Q: What does MACE-MPA-0 (machine-learned potential) give for Li2PbO3 (Cmc21)?
A: The unit cell volume is 311.8 Å³ and the number of formula units Z is 4.

Q: What does HSE give for Co2SbAsO2 (P21)?
A: The unit cell volume (Z = 2) is 149.8 Å³ and the volume per atom is 12.48 Å³.